Computed values

[r2SCAN] Co6Si2B [P-62m]: 3d-projected electron count per Co site in the occupied bands = 7.9, centre of gravity of the occupied Co 3d states with respect to the Fermi energy = -2.51 eV, 3p-projected electron count per Si site in the occupied bands = 3.1, centre of gravity of the occupied Si 3p states with respect to the Fermi energy = -5.06 eV, 2p-projected electron count per B site in the occupied bands = 2.8, centre of gravity of the occupied B 2p states with respect to the Fermi energy = -4.82 eV
[r2SCAN] InGa4 [I4/mmm]: 4p-projected electron count per Ga site in the occupied bands = 2.0, centre of gravity of the occupied Ga 4p states with respect to the Fermi energy = -4.02 eV
[r²SCAN+rVV10] SrCa2SnS4 [P2/m]: 5s-projected electron count per Sn site in the occupied bands = 1.9, occupied Sn 5s band centre relative to the VBM = -5.20 eV, 5p-projected electron count per Sn site in the occupied bands = 1.6, 3p-projected electron count per S site in the occupied bands = 5.2, occupied S 3p band centre relative to the VBM = -2.45 eV
[r2SCAN] Mn1 Rh2 Si1 [P4/mmm]: 4d-projected electron count per Rh site in the occupied bands = 8.4, centre of gravity of the occupied Rh 4d states with respect to the Fermi energy = -3.51 eV, 3d-projected electron count per Mn site in the occupied bands = 5.5, centre of gravity of the occupied Mn 3d states with respect to the Fermi energy = -3.15 eV, 3p-projected electron count per Si site in the occupied bands = 2.8, centre of gravity of the occupied Si 3p states with respect to the Fermi energy = -5.17 eV
[r2SCAN] In8Ga3Bi2 [C2/m]: 4p-projected electron count per Ga site in the occupied bands = 1.9, centre of gravity of the occupied Ga 4p states with respect to the Fermi energy = -3.60 eV, 6s-projected electron count per Bi site in the occupied bands = 1.8, centre of gravity of the occupied Bi 6s states with respect to the Fermi energy = -10.61 eV, 6p-projected electron count per Bi site in the occupied bands = 3.1, centre of gravity of the occupied Bi 6p states with respect to the Fermi energy = -2.68 eV
[r2SCAN] SrCuAlSi2 [I-4m2]: 3d-projected electron count per Cu site in the occupied bands = 9.7, centre of gravity of the occupied Cu 3d states with respect to the Fermi energy = -3.74 eV, 3p-projected electron count per Al site in the occupied bands = 2.2, centre of gravity of the occupied Al 3p states with respect to the Fermi energy = -4.88 eV, 3p-projected electron count per Si site in the occupied bands = 3.4, centre of gravity of the occupied Si 3p states with respect to the Fermi energy = -3.66 eV
[r2SCAN] Au8Sn3Bi3 [C2/m]: 5d-projected electron count per Au site in the occupied bands = 9.7, centre of gravity of the occupied Au 5d states with respect to the Fermi energy = -4.71 eV, 5s-projected electron count per Sn site in the occupied bands = 1.7, centre of gravity of the occupied Sn 5s states with respect to the Fermi energy = -7.07 eV, 5p-projected electron count per Sn site in the occupied bands = 2.6, centre of gravity of the occupied Sn 5p states with respect to the Fermi energy = -3.47 eV
[r2SCAN] Cu4 In2 Mg1 Mn1 [P4/mmm]: 5p-projected electron count per In site in the occupied bands = 3.2, centre of gravity of the occupied In 5p states with respect to the Fermi energy = -3.40 eV
[r2SCAN] Pd2US4 [I41/a]: 4d-projected electron count per Pd site in the occupied bands = 8.9, occupied Pd 4d band centre relative to the VBM = -2.75 eV, 6d-projected electron count per U site in the occupied bands = 2.2, 5f-projected electron count per U site in the occupied bands = 2.9, occupied U 5f band centre relative to the VBM = -0.62 eV, 3p-projected electron count per S site in the occupied bands = 4.5
[r2SCAN] Nb1 O8 Rh1 Sr4 [Cmmm]: 4d-projected electron count per Rh site in the occupied bands = 7.2, occupied Rh 4d band centre relative to the VBM = -2.54 eV, 4d-projected electron count per Nb site in the occupied bands = 2.7, occupied Nb 4d band centre relative to the VBM = -5.20 eV, 2p-projected electron count per O site in the occupied bands = 5.1, occupied O 2p band centre relative to the VBM = -3.41 eV
[r²SCAN+U+rVV10] Cr1 O8 Re2 [C2/m]: 3d-projected electron count per Cr site in the occupied bands = 4.2, occupied Cr 3d band centre relative to the VBM = -2.96 eV, 5d-projected electron count per Re site in the occupied bands = 3.9, occupied Re 5d band centre relative to the VBM = -7.61 eV, 2p-projected electron count per O site in the occupied bands = 4.7, occupied O 2p band centre relative to the VBM = -5.58 eV
[r2SCAN] Ir3 Sn1 Te5 [P2/m]: 5s-projected electron count per Te site in the occupied bands = 1.8, centre of gravity of the occupied Te 5s states with respect to the Fermi energy = -12.81 eV, 5p-projected electron count per Te site in the occupied bands = 4.0, centre of gravity of the occupied Te 5p states with respect to the Fermi energy = -4.76 eV